1. LuTaN₂ (P6₃/mmc, hexagonal): r²SCAN density 13.71 g/cm³, mean distance to the nearest neighbour 2.254 Å, lattice constant a 3.138 Å, lattice constant c 10.91 Å, mean distance from the Ta site to its 6 nearest neighbours 2.240 Å
2. PdTe₅ (P2/m, monoclinic): r²SCAN density 6.97 g/cm³, energy above competing phases 33 meV/atom, cohesive energy 2.71 eV/atom, states at Fermi level 0.38 per eV per atom
3. Na₅Li₃O₄ (P4̄3m, cubic): GGA-PBEsol density 2.275 g/cm³, mean distance to the nearest neighbour 2.259 Å, lattice constant a 5.263 Å, mean distance from Li to its 4 nearest neighbours 2.259 Å, mean distance from Na to its 4 nearest neighbours 2.292 Å
4. a-In₂₀.₁Ge₁₀.₆Ga₇.₂O₆₂.₁: r2SCAN+rVV10 (remark: a learned potential made the glass) density 5.88 g/cm³
5. In₃Te₂ (R3̄m, rhombohedral): r²SCAN density 6.44 g/cm³, energy above competing phases 39 meV/atom, cohesive energy 2.69 eV/atom, states at Fermi level 0.34 per eV per atom
6. a-Si₂₈.₅K₅.₂Mg₃.₃O₆₃: r2SCAN+rVV10 (remark: a learned potential made the glass; the cells have voids) density 2.36 g/cm³
7. Bi₃GaTe₆ (P2₁/m, monoclinic): r2SCAN+rVV10 density 7.04 g/cm³, energy above competing phases 17 meV/atom, cohesive energy 2.85 eV/atom, states at Fermi level 0.01 per eV per atom
8. Sr₄Zr₃TiO₁₂ (P4/mmm, tetragonal): r²SCAN density 5.23 g/cm³, energy above competing phases 55 meV/atom, cohesive energy 6.65 eV/atom
9. Sc₃Rh₄Al (P4/mmm, tetragonal): r²SCAN density 7.61 g/cm³, energy above competing phases 23 meV/atom, cohesive energy 5.77 eV/atom, states at Fermi level 0.26 per eV per atom
10. SiP₂O₇ (P6₃/m, hexagonal), without spin polarization: r²SCAN density 2.92 g/cm³, cohesive energy 5.61 eV/atom; vs expt.: SiP2O7 (AIII, monoclinic, P21/c): density 3.046 g/cm³ (single crystal, X-ray density, X-ray diffraction)
11. V₆Mo₃AlZn₂ (Immm, orthorhombic): GGA-PBEsol density 7.579 g/cm³, mean distance to the nearest neighbour 2.600 Å, lattice constant a 4.265 Å, lattice constant b 6.038 Å, lattice constant c 12.78 Å, mean distance from Al to its 8 nearest neighbours 2.631 Å
12. SrZn₂Sb₂ (P4/nmm, tetragonal): r2SCAN+rVV10 density 6.12 g/cm³, energy above competing phases 133 meV/atom, cohesive energy 2.64 eV/atom, states at Fermi level 0.27 per eV per atom
13. a-Ga₂₁.₄Sn₁₅.₅O₆₃.₁: r2SCAN+rVV10 (remark: a learned potential made the glass) density 5.920 g/cm³, Young's modulus 132.097 GPa, mean coordination of the cations 5.198, mean bond length 1.983 Å, formation energy -1.883 eV/atom
14. K₁₆Na₁₆PbO₃(TeO₃)₁₅ (P3, trigonal), without spin polarization: r²SCAN density 3.77 g/cm³, cohesive energy 3.69 eV/atom
15. wurtzite-stannite Cu₂CdGeS₄: r²SCAN density 4.62 g/cm³, energy above competing phases -4 meV/atom, cohesive energy 3.59 eV/atom; vs expt.: density 4.6 g/cm³ (orthorhombic, calculated from X-ray cell)
16. Cd3SbCl3 (Pm): HSE density 3.737 g/cm³, mean distance to the nearest neighbour 2.594 Å, lattice constant a 7.373 Å, lattice constant b 4.650 Å, lattice constant c 7.375 Å, β of the conventional cell 96.49 °
17. CuTe (P3̄m1, trigonal): r²SCAN density 6.47 g/cm³, energy above competing phases 15 meV/atom, cohesive energy 3.16 eV/atom, states at Fermi level 0.55 per eV per atom; vs expt.: CuTe (Pmmn): cohesive energy 3 eV per atom (heats of formation); CuTe (vulcanite, Pmmn): density 7.1 g/cm³ (calculated from X-ray cell)
18. AsSe2 (P21): r2SCAN+rVV10 density 5.03 g/cm³, energy above competing phases 21 meV/atom, cohesive energy 2.91 eV/atom
19. MgMoO₄ (I4₁/amd, tetragonal): r²SCAN density 4.08 g/cm³
20. amorphous Co72B19Ga9: r²SCAN (remark: a learned potential made the glass) density 8.338 g/cm³, mean coordination 12.09, mean bond length 2.426 Å, formation energy 0.017 eV/atom
21. Ni3IrSi2 (Pmc21): r²SCAN density 10.16 g/cm³, energy above competing phases 0 meV/atom, cohesive energy 5.62 eV/atom, states at Fermi level 0.27 per eV per atom
22. a-Si–Ca–Al–O–N (24.2 at.% Si, 14.2 at.% Ca, 3.3 at.% Al, 39.6 at.% O and 18.6 at.% N): r2SCAN+rVV10 (remark: a learned potential made the glass) density 2.913 g/cm³, Young's modulus 114.903 GPa, mean coordination of the cations 4.765, mean bond length 2.018 Å, formation energy -2.529 eV/atom
23. Ag₂BeSnSe₄ (I4̄, tetragonal): r2SCAN+rVV10 density 5.68 g/cm³, energy above competing phases 15 meV/atom, cohesive energy 3.50 eV/atom
24. TiTaSi (Fmmm, orthorhombic): r²SCAN density 9.04 g/cm³, energy above competing phases -11 meV/atom, cohesive energy 6.46 eV/atom, states at Fermi level 0.59 per eV per atom